[r2SCAN+rVV10] Ag2CoSnS4 [I-4]: total magnetic moment = 0.00 μB per formula unit
[r2SCAN] LaScGe [P-62m]: total magnetic moment = 2.0 μB per formula unit
[r2SCAN] ScGa3O6 [R3]: total magnetic moment = 0.00 μB per formula unit
[HSEsol] MgZrMo3O12 (zirconium magnesium molybdate) [Pna21]: total magnetic moment = 0.00 μB per formula unit
[r2SCAN] InWN3 [R3m] (remark: the magnetic order is undecided): total magnetic moment = 0.37 μB per formula unit
[r2SCAN+U] CuNi2PtO5 [C2/m] (remark: the magnetic order is undecided): total magnetic moment = 0.00 μB per formula unit
[r2SCAN+U+rVV10] CsNaFeBr4 [P-1]: total magnetic moment = 0.00 μB per formula unit
[r2SCAN] CuGeF6 [P-31c] (remark: another spin order may be lower): total magnetic moment = 1.00 μB per formula unit